1. CuWSi [#57]: r²SCAN net moment 0.00 μB/atom
2. La3Pd6Ga2 [Im-3m]: r²SCAN (remark: the magnetic order is undecided) net moment 0.00 μB/atom
3. CoLi5Cl8 [#65]: r2SCAN+U net moment 0.00 μB/atom
4. VNa2I4 [#141]: r2SCAN+U+rVV10 net moment 0.00 μB/atom
5. Zr2MgSc9 [#123]: r²SCAN net moment 0.15 μB/atom
6. AlTiLiB6 [#183]: r²SCAN net moment 0.00 μB/atom
7. CeLi2SbSe4 [#119]: r²SCAN net moment 0.00 μB/atom
8. Mn2N [#58], +2% (001) biaxial strain, out-of-plane dimension fixed: MS0 net moment 1.64 μB/atom
9. LiTi16Ta5C14O9 [P31m]: r²SCAN net moment 0.00 μB/atom
10. Ni5(Se2O5)2(HSeO3)2Cl4 [C2/c]: r2SCAN+U net moment 0.06 μB/atom
11. Mo3Ir [Pm-3n]: r²SCAN net moment 0.00 μB/atom
12. AlPd2Ca6 [#71]: r²SCAN net moment 0.07 μB/atom
13. IrCoZr3 [#12]: r²SCAN net moment 0.05 μB/atom
14. VLiO3 [#14]: r2SCAN+U net moment 0.00 μB/atom
15. Mo2P4O15 [#4]: r2SCAN+U net moment 0.00 μB/atom
16. GaCo3Ru2 [#65]: vdW-DF-cx net moment 0.45 μB/atom